Pt9ZnSn2 (P4/mmm, no. 123) | r2SCAN | formation energy relative to the convex hull 0.0 meV/atom | cohesive energy (E_coh) 5.32 eV atom⁻¹ | DOS at the Fermi level 0.58 per eV per atom | Sommerfeld parameter γ from the bare DOS at EF 16.4 mJ/(mol K²) | crystal density 18.05 g cm⁻³ | formation energy with SOC -0.358 eV atom⁻¹
La3Zn8In3 (Immm, no. 71) | r2SCAN | formation energy relative to the convex hull 41 meV/atom | cohesive energy (E_coh) 2.62 eV atom⁻¹ | DOS at the Fermi level 0.43 per eV per atom | Sommerfeld parameter γ from the bare DOS at EF 14.1 mJ/(mol K²) | crystal density 7.15 g cm⁻³
Hf2V4Ge3C3 (C2/c, no. 15) | r2SCAN | formation energy relative to the convex hull 33 meV/atom | cohesive energy (E_coh) 6.13 eV atom⁻¹ | DOS at the Fermi level 0.59 per eV per atom | Sommerfeld parameter γ from the bare DOS at EF 16.7 mJ/(mol K²) | crystal density 8.69 g cm⁻³ | formation energy with SOC -0.637 eV atom⁻¹
FeIrSb6 (C2/m, no. 12) | r²SCAN+rVV10 | formation energy relative to the convex hull 26 meV/atom | cohesive energy (E_coh) 3.83 eV atom⁻¹ | DOS at the Fermi level 0.03 per eV per atom | Sommerfeld parameter γ from the bare DOS at EF 0.56 mJ/(mol K²) | crystal density 8.28 g cm⁻³ | formation energy with SOC -0.161 eV atom⁻¹
Ce4CO3 (R-3m, no. 166) | r2SCAN | formation energy relative to the convex hull 37 meV/atom | cohesive energy (E_coh) 6.43 eV atom⁻¹ | DOS at the Fermi level 0.65 per eV per atom | Sommerfeld parameter γ from the bare DOS at EF 12.32 mJ/(mol K²) | crystal density 7.88 g cm⁻³
Pd2CuBi (Fm-3m, no. 225) | r2SCAN | formation energy relative to the convex hull 97 meV/atom | cohesive energy (E_coh) 3.71 eV atom⁻¹ | DOS at the Fermi level 0.34 per eV per atom | Sommerfeld parameter γ from the bare DOS at EF 3.20 mJ/(mol K²) | crystal density 11.94 g cm⁻³ | formation energy with SOC -0.060 eV atom⁻¹
ScNbZn17 (R3m, no. 160) | r2SCAN | formation energy relative to the convex hull 46 meV/atom | cohesive energy (E_coh) 1.98 eV atom⁻¹ | DOS at the Fermi level 0.26 per eV per atom | Sommerfeld parameter γ from the bare DOS at EF 11.6 mJ/(mol K²) | crystal density 7.50 g cm⁻³
VIr7 (Fm-3m, no. 225) | r2SCAN | formation energy relative to the convex hull 18 meV/atom | cohesive energy (E_coh) 7.08 eV atom⁻¹ | DOS at the Fermi level 0.66 per eV per atom | Sommerfeld parameter γ from the bare DOS at EF 12.48 mJ/(mol K²) | crystal density 20.64 g cm⁻³ | formation energy with SOC -0.258 eV atom⁻¹
Mg5Pd6Al (Immm) | r2SCAN | formation energy relative to the convex hull 0.0 meV/atom | cohesive energy (E_coh) 3.82 eV atom⁻¹ | DOS at the Fermi level 0.38 per eV per atom | Sommerfeld parameter γ from the bare DOS at EF 10.8 mJ/(mol K²) | crystal density 7.06 g cm⁻³
MgPd2Sn (P4/mmm, no. 123) | r2SCAN | formation energy relative to the convex hull 32 meV/atom | cohesive energy (E_coh) 3.93 eV atom⁻¹ | DOS at the Fermi level 0.32 per eV per atom | Sommerfeld parameter γ from the bare DOS at EF 3.00 mJ/(mol K²) | crystal density 8.80 g cm⁻³ | formation energy with SOC -0.628 eV atom⁻¹
Rb3Au7 (Cmmm, no. 65) | r2SCAN | formation energy relative to the convex hull 0.0 meV/atom | cohesive energy (E_coh) 2.93 eV atom⁻¹ | DOS at the Fermi level 0.21 per eV per atom | Sommerfeld parameter γ from the bare DOS at EF 5.0 mJ/(mol K²) | crystal density 9.86 g cm⁻³ | formation energy with SOC -0.303 eV atom⁻¹
TbAu2Si2 (I4/mmm, no. 139) | r2SCAN (remark: 4f levels left out) | formation energy relative to the convex hull 1 meV/atom | DOS at the Fermi level 0.23 per eV per atom | Sommerfeld parameter γ from the bare DOS at EF 2.70 mJ/(mol K²) | crystal density 11.01 g cm⁻³ | formation energy with SOC -0.611 eV atom⁻¹
Sr2MgAg4In3 (P-4m2, no. 115) | r2SCAN | formation energy relative to the convex hull 66 meV/atom | cohesive energy (E_coh) 2.71 eV atom⁻¹ | DOS at the Fermi level 0.53 per eV per atom | Sommerfeld parameter γ from the bare DOS at EF 12.5 mJ/(mol K²) | crystal density 6.39 g cm⁻³
LiEuBr4 (I41/a) | r²SCAN+rVV10 | formation energy relative to the convex hull 32 meV/atom | cohesive energy (E_coh) 3.45 eV atom⁻¹ | DOS at the Fermi level 0.61 per eV per atom | Sommerfeld parameter γ from the bare DOS at EF 8.64 mJ/(mol K²) | crystal density 4.77 g cm⁻³
Co3RhGa4 (Pmmm, no. 47) | r2SCAN | formation energy relative to the convex hull 15 meV/atom | cohesive energy (E_coh) 4.18 eV atom⁻¹ | DOS at the Fermi level 0.30 per eV per atom | Sommerfeld parameter γ from the bare DOS at EF 5.60 mJ/(mol K²) | crystal density 9.49 g cm⁻³
Sc6PdGa3 (P21/m) | r2SCAN | formation energy relative to the convex hull 101 meV/atom | cohesive energy (E_coh) 4.25 eV atom⁻¹ | DOS at the Fermi level 0.76 per eV per atom | Sommerfeld parameter γ from the bare DOS at EF 17.9 mJ/(mol K²) | crystal density 4.95 g cm⁻³
Nd2Zn17 (R-3m) | r2SCAN | formation energy relative to the convex hull 0.0 meV/atom | DOS at the Fermi level 0.20 per eV per atom | Sommerfeld parameter γ from the bare DOS at EF 9.1 mJ/(mol K²) | crystal density 7.71 g cm⁻³
Sr2Ca2In2N (I41/amd) | r2SCAN | formation energy relative to the convex hull 25 meV/atom | cohesive energy (E_coh) 3.17 eV atom⁻¹ | DOS at the Fermi level 0.42 per eV per atom | Sommerfeld parameter γ from the bare DOS at EF 6.93 mJ/(mol K²) | crystal density 4.31 g cm⁻³
Ni7Pd (Fm-3m, no. 225) | r2SCAN | formation energy relative to the convex hull 41 meV/atom | cohesive energy (E_coh) 4.55 eV atom⁻¹ | DOS at the Fermi level 1.27 per eV per atom | Sommerfeld parameter γ from the bare DOS at EF 23.92 mJ/(mol K²) | crystal density 9.60 g cm⁻³
Fe3GeC (Cmcm) | r2SCAN | formation energy relative to the convex hull 201 meV/atom | cohesive energy (E_coh) 4.96 eV atom⁻¹ | DOS at the Fermi level 0.36 per eV per atom | Sommerfeld parameter γ from the bare DOS at EF 4.30 mJ/(mol K²) | crystal density 7.74 g cm⁻³
WZn7 (Fm-3m) | r2SCAN | formation energy relative to the convex hull 60 meV/atom | cohesive energy (E_coh) 2.22 eV atom⁻¹ | DOS at the Fermi level 0.24 per eV per atom | Sommerfeld parameter γ from the bare DOS at EF 4.56 mJ/(mol K²) | crystal density 9.34 g cm⁻³ | formation energy with SOC 0.066 eV atom⁻¹
Mo15N16 (Cm) | r2SCAN | formation energy relative to the convex hull 60 meV/atom | cohesive energy (E_coh) 5.70 eV atom⁻¹ | DOS at the Fermi level 0.31 per eV per atom | Sommerfeld parameter γ from the bare DOS at EF 22.3 mJ/(mol K²) | crystal density 8.71 g cm⁻³
Ni3RhGa4 (I4/mmm, no. 139) | r2SCAN | formation energy relative to the convex hull 60 meV/atom | cohesive energy (E_coh) 4.27 eV atom⁻¹ | DOS at the Fermi level 0.46 per eV per atom | Sommerfeld parameter γ from the bare DOS at EF 8.56 mJ/(mol K²) | crystal density 9.32 g cm⁻³
Ti6FeZn2 (P-62m) | r2SCAN | formation energy relative to the convex hull 83 meV/atom | cohesive energy (E_coh) 4.06 eV atom⁻¹ | DOS at the Fermi level 1.19 per eV per atom | Sommerfeld parameter γ from the bare DOS at EF 25.38 mJ/(mol K²) | crystal density 5.52 g cm⁻³
Ba2PtCuZn6 (R-3m, no. 166) | r2SCAN | formation energy relative to the convex hull 34 meV/atom | cohesive energy (E_coh) 2.59 eV atom⁻¹ | DOS at the Fermi level 0.52 per eV per atom | Sommerfeld parameter γ from the bare DOS at EF 12.2 mJ/(mol K²) | crystal density 7.05 g cm⁻³ | formation energy with SOC -0.342 eV atom⁻¹
Ga6AlSn (P4/mmm, no. 123) | r2SCAN | formation energy relative to the convex hull 167 meV/atom | cohesive energy (E_coh) 2.82 eV atom⁻¹ | DOS at the Fermi level 0.37 per eV per atom | Sommerfeld parameter γ from the bare DOS at EF 7.04 mJ/(mol K²) | crystal density 6.17 g cm⁻³ | formation energy with SOC 0.168 eV atom⁻¹
Pd8Si (I4/mmm) | r2SCAN | formation energy relative to the convex hull 83 meV/atom | cohesive energy (E_coh) 4.36 eV atom⁻¹ | DOS at the Fermi level 1.11 per eV per atom | Sommerfeld parameter γ from the bare DOS at EF 23.67 mJ/(mol K²) | crystal density 11.16 g cm⁻³
Ti4IrGa (C2/m, no. 12) | r2SCAN | formation energy relative to the convex hull 64 meV/atom | cohesive energy (E_coh) 5.34 eV atom⁻¹ | DOS at the Fermi level 0.65 per eV per atom | Sommerfeld parameter γ from the bare DOS at EF 9.18 mJ/(mol K²) | crystal density 7.97 g cm⁻³ | formation energy with SOC -0.557 eV atom⁻¹
vanadium diantimonide (VSb2) (C2/m, no. 12) | r2SCAN | formation energy relative to the convex hull 88 meV/atom | cohesive energy (E_coh) 3.36 eV atom⁻¹ | DOS at the Fermi level 0.20 per eV per atom | Sommerfeld parameter γ from the bare DOS at EF 1.38 mJ/(mol K²) | crystal density 7.76 g cm⁻³ | formation energy with SOC -0.102 eV atom⁻¹
Tl2PbNiO6 (C2, no. 5) | r²SCAN+U | formation energy relative to the convex hull 60 meV/atom | DOS at the Fermi level 0.04 per eV per atom | Sommerfeld parameter γ from the bare DOS at EF 0.9 mJ/(mol K²) | crystal density 9.93 g cm⁻³ | formation energy with SOC -0.908 eV atom⁻¹
Sr3Ni4Cu2P6 (Immm) | r2SCAN | formation energy relative to the convex hull 45 meV/atom | cohesive energy (E_coh) 4.25 eV atom⁻¹ | DOS at the Fermi level 0.50 per eV per atom | Sommerfeld parameter γ from the bare DOS at EF 17.5 mJ/(mol K²) | crystal density 5.41 g cm⁻³
FeCo2Pt (I4/mmm) | r2SCAN | formation energy relative to the convex hull 99 meV/atom | cohesive energy (E_coh) 5.06 eV atom⁻¹ | DOS at the Fermi level 0.71 per eV per atom | Sommerfeld parameter γ from the bare DOS at EF 6.68 mJ/(mol K²) | crystal density 12.32 g cm⁻³ | formation energy with SOC -0.107 eV atom⁻¹